Simulation summary

CaIn$_{6}$Sn$_{2}$ (P$\bar{3}$m1, no. 164) / r²SCAN / crystal binding energy relative to isolated atoms: 2.70 eV per atom / N(E$_{F}$): 0.42 per eV per atom / bare Sommerfeld coefficient: 8.82 mJ/(mol K²) / crystallographic density D$_{x}$: 6.67 g cm⁻³ / formation enthalpy with spin-orbit coupling: -0.142 eV per atom
Au$_{2}$PdV (P2$_{1}$/m, no. 11) / r²SCAN / crystal binding energy relative to isolated atoms: 4.06 eV per atom / N(E$_{F}$): 0.50 per eV per atom / bare Sommerfeld coefficient: 4.68 mJ/(mol K²) / crystallographic density D$_{x}$: 14.18 g cm⁻³ / formation enthalpy with spin-orbit coupling: -0.165 eV per atom
Cr$_{5}$Hf$_{6}$Si$_{7}$ (Pnma, no. 62) / r²SCAN / crystal binding energy relative to isolated atoms: 5.50 eV per atom / N(E$_{F}$): 0.51 per eV per atom / bare Sommerfeld coefficient: 21.8 mJ/(mol K²) / crystallographic density D$_{x}$: 9.13 g cm⁻³ / formation enthalpy with spin-orbit coupling: -0.601 eV per atom
NpSb (P4/mmm) / r2SCAN+rVV10 / crystal binding energy relative to isolated atoms: 4.58 eV per atom / N(E$_{F}$): 0.71 per eV per atom / bare Sommerfeld coefficient: 3.34 mJ/(mol K²) / crystallographic density D$_{x}$: 10.85 g cm⁻³ / formation enthalpy with spin-orbit coupling: -0.634 eV per atom
Hf$_{5}$InZn$_{4}$ (P4/mmm, no. 123) / r²SCAN / crystal binding energy relative to isolated atoms: 4.22 eV per atom / N(E$_{F}$): 0.40 per eV per atom / bare Sommerfeld coefficient: 9.4 mJ/(mol K²) / crystallographic density D$_{x}$: 11.45 g cm⁻³ / formation enthalpy with spin-orbit coupling: -0.212 eV per atom
SnV$_{3}$ (Cmcm, no. 63) / r²SCAN / crystal binding energy relative to isolated atoms: 4.43 eV per atom / N(E$_{F}$): 0.77 per eV per atom / bare Sommerfeld coefficient: 7.24 mJ/(mol K²) / crystallographic density D$_{x}$: 7.28 g cm⁻³ / formation enthalpy with spin-orbit coupling: -0.115 eV per atom; vs lab value: SnV3 (cubic, Pm-3n): formation enthalpy -66.9 kJ/mol (298 K)
HfTi2Mn9 (C2/m) / r²SCAN / crystal binding energy relative to isolated atoms: 3.76 eV per atom / N(E$_{F}$): 0.58 per eV per atom / bare Sommerfeld coefficient: 16.4 mJ/(mol K²) / crystallographic density D$_{x}$: 7.31 g cm⁻³ / formation enthalpy with spin-orbit coupling: -0.032 eV per atom
CGeMn$_{3}$ (I4/mcm, no. 140) / r²SCAN / crystal binding energy relative to isolated atoms: 4.35 eV per atom / N(E$_{F}$): 0.31 per eV per atom / bare Sommerfeld coefficient: 3.65 mJ/(mol K²) / crystallographic density D$_{x}$: 7.12 g cm⁻³
Al$_{5}$Rh$_{4}$V (P4/mmm, no. 123) / r²SCAN / crystal binding energy relative to isolated atoms: 5.41 eV per atom / N(E$_{F}$): 0.32 per eV per atom / bare Sommerfeld coefficient: 7.7 mJ/(mol K²) / crystallographic density D$_{x}$: 7.35 g cm⁻³
Pa3UO8 (R-3m) / r²SCAN / crystal binding energy relative to isolated atoms: 7.76 eV per atom / N(E$_{F}$): 0.46 per eV per atom / bare Sommerfeld coefficient: 13.1 mJ/(mol K²) / crystallographic density D$_{x}$: 10.74 g cm⁻³ / formation enthalpy with spin-orbit coupling: -3.826 eV per atom
InP$_{3}$ (R$\bar{3}$m, no. 166) / r²SCAN / crystal binding energy relative to isolated atoms: 3.28 eV per atom / N(E$_{F}$): 0.10 per eV per atom / bare Sommerfeld coefficient: 1.00 mJ/(mol K²) / crystallographic density D$_{x}$: 4.23 g cm⁻³
BiNiTe (P3m1, no. 156) / r2SCAN+rVV10 / crystal binding energy relative to isolated atoms: 3.49 eV per atom / N(E$_{F}$): 0.38 per eV per atom / bare Sommerfeld coefficient: 2.67 mJ/(mol K²) / crystallographic density D$_{x}$: 9.28 g cm⁻³ / formation enthalpy with spin-orbit coupling: -0.157 eV per atom
Ga$_{5}$In$_{7}$ (Pmm2, no. 25) / r²SCAN / crystal binding energy relative to isolated atoms: 2.50 eV per atom / N(E$_{F}$): 0.42 per eV per atom / bare Sommerfeld coefficient: 11.9 mJ/(mol K²) / crystallographic density D$_{x}$: 6.97 g cm⁻³
As$_{4}$La$_{2}$Ni$_{3}$Rh (P$\bar{4}$m2, no. 115) / r²SCAN / crystal binding energy relative to isolated atoms: 4.82 eV per atom / N(E$_{F}$): 0.40 per eV per atom / bare Sommerfeld coefficient: 9.3 mJ/(mol K²) / crystallographic density D$_{x}$: 8.15 g cm⁻³
NiPt5As (P4/mmm) / r²SCAN / crystal binding energy relative to isolated atoms: 5.27 eV per atom / N(E$_{F}$): 0.57 per eV per atom / bare Sommerfeld coefficient: 9.31 mJ/(mol K²) / crystallographic density D$_{x}$: 16.95 g cm⁻³ / formation enthalpy with spin-orbit coupling: -0.113 eV per atom
CrInRh$_{2}$ (I4/mmm, no. 139) / r²SCAN / crystal binding energy relative to isolated atoms: 4.51 eV per atom / N(E$_{F}$): 0.50 per eV per atom / bare Sommerfeld coefficient: 4.68 mJ/(mol K²) / crystallographic density D$_{x}$: 10.21 g cm⁻³
InN$_{8}$Na$_{4}$Np$_{3}$ (C2/m, no. 12) / r²SCAN / crystal binding energy relative to isolated atoms: 4.49 eV per atom / N(E$_{F}$): 0.06 per eV per atom / bare Sommerfeld coefficient: 2.1 mJ/(mol K²) / crystallographic density D$_{x}$: 7.50 g cm⁻³ / formation enthalpy with spin-orbit coupling: -0.894 eV per atom
Cr$_{5}$Ga (Cmmm, no. 65) / r²SCAN / crystal binding energy relative to isolated atoms: 3.41 eV per atom / N(E$_{F}$): 0.04 per eV per atom / bare Sommerfeld coefficient: 0.54 mJ/(mol K²) / crystallographic density D$_{x}$: 6.84 g cm⁻³
CrLi$_{3}$Se$_{6}$V$_{2}$ (C2/m, no. 12) / r²SCAN / crystal binding energy relative to isolated atoms: 3.86 eV per atom / N(E$_{F}$): 0.26 per eV per atom / bare Sommerfeld coefficient: 7.3 mJ/(mol K²) / crystallographic density D$_{x}$: 4.83 g cm⁻³
AuSb$_{2}$U (P4/nmm, no. 129) / r²SCAN / crystal binding energy relative to isolated atoms: 3.99 eV per atom / N(E$_{F}$): 0.34 per eV per atom / bare Sommerfeld coefficient: 3.24 mJ/(mol K²) / crystallographic density D$_{x}$: 11.39 g cm⁻³ / formation enthalpy with spin-orbit coupling: -0.474 eV per atom
InMn$_{4}$Ti$_{5}$ (P4/mmm, no. 123) / r²SCAN / crystal binding energy relative to isolated atoms: 4.02 eV per atom / N(E$_{F}$): 0.61 per eV per atom / bare Sommerfeld coefficient: 14.3 mJ/(mol K²) / crystallographic density D$_{x}$: 6.48 g cm⁻³
AlMn$_{5}$V$_{4}$ (P4/mmm, no. 123) / r²SCAN / crystal binding energy relative to isolated atoms: 4.10 eV per atom / N(E$_{F}$): 0.49 per eV per atom / bare Sommerfeld coefficient: 11.6 mJ/(mol K²) / crystallographic density D$_{x}$: 6.18 g cm⁻³
HfMg$_{4}$Pt$_{5}$ (P4/mmm, no. 123) / r²SCAN / crystal binding energy relative to isolated atoms: 5.09 eV per atom / N(E$_{F}$): 0.39 per eV per atom / bare Sommerfeld coefficient: 9.1 mJ/(mol K²) / crystallographic density D$_{x}$: 12.88 g cm⁻³ / formation enthalpy with spin-orbit coupling: -0.897 eV per atom
Mn$_{3}$NbTi$_{2}$ (P4/mmm, no. 123) / r²SCAN / crystal binding energy relative to isolated atoms: 4.33 eV per atom / N(E$_{F}$): 0.64 per eV per atom / bare Sommerfeld coefficient: 9.12 mJ/(mol K²) / crystallographic density D$_{x}$: 7.01 g cm⁻³